Calculated properties

Calculations on Ta5Au4C3 [P-3m1] with DFT (r2SCAN) yield a unit cell volume of 175.9 Å³, a number of formula units Z of 1 and a volume per atom of 14.66 Å³.
With DFT-PBEsol, we obtain for Ti2Fe2RhPdAl2 [P-4m2] a unit cell volume of 105.1 Å³, a number of formula units Z of 1 and a volume per atom of 13.14 Å³.
With r²SCAN+U, we obtain for TlMgPuCl6 [P-31c] a volume of the unit cell of 562.9 Å³ and a number of atoms in the cell of 18.
Calculations on Cs3LuAl2O6 [Fdd2] with hybrid DFT (HSE06) yield a unit cell volume (Z = 8) of 1808 Å³ and a volume per atom of 18.83 Å³.
Calculations on Ni6BSn2 [Fm-3m] with r²SCAN+rVV10 yield a unit-cell volume (36 atoms) of 425.9 Å³.
Calculations on Sc5Ni4Au [P4/mmm] with DFT (r2SCAN) yield a unit cell volume (Z = 1) of 163.4 Å³.
With PET-OMat-S (machine-learned potential), we obtain for BaMoSbO6 [P312] a conventional cell volume (9 atoms) of 146.6 Å³.
With hybrid DFT (HSE06), we obtain for Bi7Mg5SiB15O40 [P1] a conventional cell volume (Z = 1) of 652.1 Å³.
With PET-MAD-S 1.6 (machine-learned potential), we obtain for ScGa2Al5N8 [P-42m] a conventional cell volume of 178.2 Å³ and a number of formula units Z of 1.
Calculations on HfZr3Sb2 [P1] with hybrid DFT (HSE06) yield a conventional cell volume of 267.2 Å³, a number of formula units Z of 2 and a volume per atom of 22.26 Å³.
Calculations on monoclinic Ba2BiSbO6 with DFT (r2SCAN) yield a volume of the conventional unit cell of 314.4 Å³ and a number of formula units Z of 2.
Calculations on NaTl2V3F12 [R-3m] with r²SCAN+U yield a unit cell volume (hexagonal axes, Z = 3) of 840.8 Å³ and a volume per atom of 15.57 Å³.